Computed values

MnZn$_2$P$_2$ (manganese zinc phosphide) (Fdd2) / r2SCAN+rVV10 / density 4.55 g/cm³ / signed distance to the hull of all other phases (positive above) 88 meV atom⁻¹ / cohesive energy E$_c$ 3.06 eV per atom
Np-Rh compound NpRh$_3$ (Pm-3m) / r2SCAN / density 13.95 g/cm³ / signed distance to the hull of all other phases (positive above) -93 meV atom⁻¹ / cohesive energy E$_c$ 5.73 eV per atom / density of states at the Fermi level 1.08 per eV per atom
lithium chloride (Pm-3m) / r2SCAN+rVV10 / density 2.05 g/cm³ / signed distance to the hull of all other phases (positive above) 306 meV atom⁻¹ / cohesive energy E$_c$ 3.29 eV per atom; vs experiment: LiCl (Fm-3m): cohesive energy 3.53 eV per atom (heats of formation); LiCl (rock salt, Fm-3m): density 2.073 g/cm³ (295 K, X-ray density)
rhombohedral antimony triiodide / r2SCAN+rVV10 / density 5.03 g/cm³ / signed distance to the hull of all other phases (positive above) -126 meV atom⁻¹ / cohesive energy E$_c$ 2.13 eV per atom; vs experiment: density 4.85 g/cm³, cohesive energy 1.73 eV per atom (heats of formation)